DFT results

r2SCAN predicts that YCoZn2 in Cmcm has an ωp of 2.92 eV, a √⟨v_F²⟩ of 3.54 ×10⁵ m/s, a product of electrical resistivity ρ and carrier mean free path λ of 22.1 ×10⁻¹⁶ Ω m², a plasma frequency along the direction where it is lowest of 2.31 eV, a maximum Drude plasma frequency of 3.46 eV and a resistivity × MFP along the best axis of 15.3 ×10⁻¹⁶ Ω m².

r2SCAN+rVV10 gives Sr6N2Te3 in R-3c (at 300 K) a single-grain lattice thermal conductivity κl (a axis, 100 nm grain) of 1.1 W/(m·K), an intragrain lattice thermal conductivity along b for a grain size of 100 nm of 1.1 W/(m·K) and a grain-interior phonon thermal conductivity parallel to c at 100 nm grain size of 1.7 W/(m·K).

r2SCAN gives Hf2TaB6 in P6/mmm, #191 a mean atomic volume of 10 Å³/atom.

r2SCAN+rVV10 predicts that Rb5CuSb2 in R-3m, #166 has an energy above hull (E_hull) of 1 meV/atom, an atomisation energy per atom of 2.20 eV per atom, a ρ of 3.93 g/cc and a formation energy with SOC of -0.463 eV per atom.

HSE06 gives CaZn2GeSi in I-4m2, #119 a formation energy per atom of -0.2 eV per atom.

r2SCAN+rVV10 predicts that CrRuTe3 in C2/m, #12 has a formation energy per atom of -0.3 eV per atom.

r2SCAN+SOC gives AgCuTiTe3 in C2/m, #12 (remark: The undoped crystal's own electrons and holes change the coefficient by 10 μV/K or more up to 10¹⁹ per cm³ at 300 K, up to 10²⁰ at 600 K and up to 10²⁰ at 900 K, and the second set's often at heavier doping and lower temperature too. Those values hang on the gap, and on giving electrons and holes the same relaxation time. r2SCAN usually makes a gap too narrow. HSE06 gives these bands a gap of 0.46 eV) a Seebeck coefficient α at 300 K without doping of 82 μV K⁻¹, a Seebeck coefficient α at 600 K without doping of 40 μV K⁻¹ and a Seebeck coefficient α at 900 K without doping of 40 μV K⁻¹.

r2SCAN gives Ti8C3Sb2N3 in P-3m1, #164 a Sb 5p orbital occupancy per atom of 3.4, a barycentre of the filled part of the Sb 5p band referenced to the Fermi energy of -4.43 eV, a N 2p orbital occupancy per atom of 4.2 and a barycentre of the filled part of the N 2p band referenced to the Fermi energy of -5.47 eV.

optB88-vdW predicts that Mg8Ru3RhIr2Au2 in Pm, #6 (remark: doubtful: the average over energy may be far from the value at the Fermi level itself, and can even change the other way) has a DOS near EF (about ±0.4 eV) of 0.843 states/eV per atom.

r2SCAN+rVV10 gives YZrCoNiAl in Pmm2, #25 (superlattice period 1 + 1) (remark: doubtful: it includes the strain energy of another functional's geometry) a formation energy per atom of -0.4 eV per atom.

r2SCAN predicts that BaAg3In2 in P6/mmm, #191 has an average atomic basin volume of barium from Bader analysis of 28.6 Å^3, an average atomic basin volume of silver from Bader analysis of 24.6 Å^3 and an average atomic basin volume of indium from Bader analysis of 23.2 Å^3.

r2SCAN predicts that ScMg2Sn in P4/mmm has a Sc 3d orbital occupancy per atom of 2.2, a barycentre of the filled part of the Sc 3d band referenced to the Fermi energy of -1.60 eV, a Sn 5s orbital occupancy per atom of 1.6, a barycentre of the filled part of the Sn 5s band referenced to the Fermi energy of -7.89 eV, a Sn 5p orbital occupancy per atom of 3.9 and a barycentre of the filled part of the Sn 5p band referenced to the Fermi energy of -2.84 eV.

HSE06+SOC predicts that the interface of In0.9375Ga0.0625As with AlAs0.1875Sb0.8125, (001) orientation, at the in-plane lattice constant of InAs has a conduction band offset (second layer relative to the first layer) of 1.295 eV, a valence band offset (first layer relative to the second layer) of -0.100 eV, a calculated band gap of the first layer of 0.277 eV and a calculated band gap of the second layer of 1.472 eV.

r2SCAN predicts that Na2ZnB2O5 in C2/c, #15 has a mean atomic volume of 11 Å³/atom.

r2SCAN predicts that the (10-1) surface of NaLaScSbO6 in Pc has a surface formation energy of 1.4 J/m².

r2SCAN predicts that CaInF5 in C2/c, #15 has a specific heat capacity at constant volume cV (T = 298 K) of 0.604 J/(g K).